First-principles data

1. LaRuPtGa2 in P4/nmm: DFT-r2SCAN worst-axis ρ_0λ 21.1 ×10⁻¹⁶ Ω m²
2. La2IrSi in P2_1/m: DFT-r2SCAN V_zz(Si) -1.25 ×10²¹ V/m², Si quadrupolar asymmetry parameter η_Q 0.66
3. CaAg2Sb2 in Cmcm: DFT-r2SCAN ε_2^inter(3 eV) 9.5, ε_2^inter(5 eV) 5.5
4. W2TiS5Te in Cm: r2SCAN+D3(BJ) E_form -0.96 eV per atom
5. ZnAl2Se4 in Pm: r2SCAN+rVV10 occupation n_3d per Zn atom 10, centre of gravity of the occupied Zn 3d states with respect to the top of the valence band -7.46 eV, occupation n_3p per Al atom 1.7, occupation n_4p per Se atom 4.7, centre of gravity of the occupied Se 4p states with respect to the top of the valence band -3.21 eV
6. LaSc6Zr2 in P-6m2: DFT-r2SCAN interstitial electron count per f.u. 0.41
7. Rb2PaW3O12 in R-3m: DFT-r2SCAN CIELAB lightness 43, a* value 0.00, color parameter b* -7, C*_ab 7
8. ScZrRuFe in F-43m, under biaxial strain of -2.25% in the (001) plane: DFT-PBEsol lowest Γ-point phonon frequency excluding acoustic modes (imaginary reported as negative) 178.7 cm-1
9. La8Ge3AsTe4 in R-3m: r2SCAN+rVV10 absorption cross section per unit volume of a small sphere in water from 400 to 700 nm 12 μm²/μm³, absorption cross section per unit volume of a small sphere in water from 700 to 1350 nm 5.8 μm²/μm³
10. LiH3O2 in C2/m, under biaxial strain of -1.5% in the (001) plane: PET-OMat-S+D3(BJ) (machine-learned potential) strain energy per atom 0.561 meV atom⁻¹, mean biaxial stress (tension positive) -0.818 GPa
11. Sr4CrTaO8 in Cmmm: r2SCAN+U electron effective mass along the a axis 0.98 m0, conduction-band effective mass along c 1.0 m0, effective electron mass in the b direction 34 m0
12. Ag3CuIn8 in P422, neutral In vacancy (VIn), 24-site supercell: DFT-HSE06 electronic density of states near the Fermi level (within about 0.4 eV) 0.357 states/eV per atom
13. La2TaNbO8 in P2, Lu on the La site (LuLa) (site 1 of 2), 1 out of 4: DFT-r2SCAN lattice parameter a 5.245 angstrom, unit cell dimension b 5.632 angstrom, length of lattice vector c 5.436 angstrom, avg. dopant–NN distance (8 neighbors) 2.397 angstrom, relative change in mean atomic volume -3.475 %
14. ZrOs2 in P6_3/mmc, (0001) slab, terminated by half a plane of Zr, with Os beneath and, on the other side, terminated by half a plane of Zr, with 3 Os beneath: DFT-r2SCAN mean specific surface energy 2.96 J m⁻², half the trace of the mean surface stress tensor (tensile positive) 3.6 N/m
15. MgNiBr4 in R-3m: r2SCAN+U+rVV10 shifted to the HSE06 gap direct absorption onset at α = 1 μm⁻¹ 3.81 eV, calculated excess of the optical onset over the energy gap 0.30 eV, direct absorption onset at α = 10 μm⁻¹ 4.03 eV, direct contribution to the absorption coefficient at 589 nm 0.00 per μm, ideal solar cell efficiency η (thickness L = 0.5 μm, direct absorption) 0.2 %
16. HfTiS6 in Pm: r2SCAN+rVV10 stiffness matrix element C11 116 GPa, stiffness matrix element C12 22.9 GPa, stiffness matrix element C13 10.9 GPa, stiffness matrix element C22 171 GPa, stiffness matrix element C23 17.8 GPa, stiffness matrix element C33 55.8 GPa
17. Sc4ZrZn in P4/mmm: DFT-r2SCAN modulus of rigidity 39.4 GPa, Young modulus 98.5 GPa, lateral contraction ratio ν 0.25, calculated density 4.11 g cm⁻³, incompressibility K 65.1 GPa, universal anisotropy factor A_U 0.79
18. Gd2BiAuO6 in P-1: DFT-r2SCAN occupation n_6p per Bi atom 1.2, centre of gravity of the occupied Bi 6p states with respect to the top of the valence band -4.25 eV, occupation n_5d per Au atom 8.8, centre of gravity of the occupied Au 5d states with respect to the top of the valence band -4.79 eV, occupation n_2p per O atom 4.9, centre of gravity of the occupied O 2p states with respect to the top of the valence band -3.13 eV
19. MoCrB2 in Amm2: PET-OMat-S (machine-learned potential) lowest Γ-point phonon frequency excluding acoustic modes (imaginary reported as negative) 240.2 cm-1
20. Mg3ZnO4 in R-3m: DFT-r2SCAN root-mean-square displacement of Mg along one axis at 298 K 0.064 angstrom, root-mean-square displacement of Zn along one axis at 298 K 0.070 angstrom, root-mean-square displacement of O along one axis at 298 K 0.066 angstrom
21. P-for-Si substitution at the rough interface of SiO2 with (001)-oriented Si, areal density 1.69 × 10¹⁴ cm⁻²: DFT-r2SCAN (remark: another sort of site lies lower; a nearly equal site gives another shift; an idealized interface; this method failed its lab check) E_seg (from bulk Si) -0.09 eV
22. CaTeO4 (calcium tellurate) in Pbcn, electrons: HSE06 + SOC largest ratio of power factor to scattering time at 300 K 3.0 ×10¹⁰ W/(m K² s), largest ratio of power factor to scattering time at 600 K 8.3 ×10¹⁰ W/(m K² s), largest ratio of power factor to scattering time at 900 K 14 ×10¹⁰ W/(m K² s)
23. Ca2PdNbO6 in P2_1/m, at T = 600 K: DFT-r2SCAN median mean free path of heat-carrying phonons 10 nm, thermal-conductivity-weighted median phonon group velocity 3.3 km/s, median lifetime of the phonons responsible for heat conduction 2.9 ps
24. Hg2WO4 in P21/c, (111) surface: DFT-r2SCAN surface energy 0.38 J m⁻²